First-principles data

DFT-r2SCAN predicts that Ga2InMg5 (Imm2, No. 44) has a maximum ρλ over the transport axes of 15.9 ×10⁻¹⁶ Ω m². DFT-r2SCAN predicts that Ga2Ag3Sr2 (Cmcm, No. 63) has a maximum ρλ over the transport axes of 31.5 ×10⁻¹⁶ Ω m². DFT-r2SCAN predicts that SrMgAu2Ge2 (P-3m1) has a maximum ρλ over the transport axes of 19.7 ×10⁻¹⁶ Ω m². DFT-r2SCAN predicts that CaTa2Al4 (I4/mmm) has a maximum ρλ over the transport axes of 19.9 ×10⁻¹⁶ Ω m². DFT-r2SCAN predicts that Ga4Au3Sr2Ge (P-4m2, No. 115) has a maximum ρλ over the transport axes of 35.5 ×10⁻¹⁶ Ω m². DFT-r2SCAN predicts that Ga4PdNiEu2 (Amm2, No. 38) has a maximum ρλ over the transport axes of 21.1 ×10⁻¹⁶ Ω m² and a spin polarization of the current of -19 %. DFT-r2SCAN gives Mn2VTi6 (C2/m, No. 12) a maximum ρλ over the transport axes of 50.3 ×10⁻¹⁶ Ω m². DFT-r2SCAN gives Sn4AuIr2 (R-3m, No. 166) a maximum ρλ over the transport axes of 26.8 ×10⁻¹⁶ Ω m². DFT-r2SCAN gives Mg3Rh3Sb (R-3m) a maximum ρλ over the transport axes of 24.4 ×10⁻¹⁶ Ω m². DFT-r2SCAN gives SnIn2Pd8 (Immm, No. 71) a maximum ρλ over the transport axes of 14.7 ×10⁻¹⁶ Ω m². DFT-r2SCAN gives LaGa4Al (Cmcm) a maximum ρλ over the transport axes of 15.7 ×10⁻¹⁶ Ω m². DFT-r2SCAN predicts that BiAgPd5 (P4/mmm, No. 123) has a maximum ρλ over the transport axes of 12.8 ×10⁻¹⁶ Ω m². DFT-r2SCAN predicts that RuSc6Sb2 (P-62m, No. 189) has a maximum ρλ over the transport axes of 38.9 ×10⁻¹⁶ Ω m² and a spin polarization of the current of 19 %. DFT-r2SCAN predicts that Al5Au3Zr2 (Cmc21, No. 36) has a maximum ρλ over the transport axes of 122 ×10⁻¹⁶ Ω m². r2SCAN+U predicts that Fe2YSr3O9 (P-3m1, No. 164) has a maximum ρλ over the transport axes of 43.4 ×10⁻¹⁶ Ω m² and a spin polarization of the current of 100 %. DFT-r2SCAN gives GaGe2Si (I-42d, No. 122) a maximum ρλ over the transport axes of 16.3 ×10⁻¹⁶ Ω m². DFT-r2SCAN gives AlPd4La (Cmmm, No. 65) a maximum ρλ over the transport axes of 28.5 ×10⁻¹⁶ Ω m². DFT-r2SCAN gives Sc4IrAu2 (R-3m) a maximum ρλ over the transport axes of 17.7 ×10⁻¹⁶ Ω m². DFT-r2SCAN gives Al2ZnCa (Cmcm, No. 63) a maximum ρλ over the transport axes of 44.9 ×10⁻¹⁶ Ω m². DFT-r2SCAN predicts that Al4Mo2Er (I4/mmm, No. 139) has a maximum ρλ over the transport axes of 23.7 ×10⁻¹⁶ Ω m². DFT-r2SCAN gives ThCr2Si2-type Co2PrSi2 a maximum ρλ over the transport axes of 17.8 ×10⁻¹⁶ Ω m². DFT-r2SCAN predicts that Sr2Pd4AlGe3 (P-4m2) has a maximum ρλ over the transport axes of 26.5 ×10⁻¹⁶ Ω m². DFT-r2SCAN gives SnInBa (Imm2, No. 44) a maximum ρλ over the transport axes of 160 ×10⁻¹⁶ Ω m². DFT-r2SCAN predicts that InAu3Mg2 (P4/mmm, No. 123) has a maximum ρλ over the transport axes of 13.0 ×10⁻¹⁶ Ω m².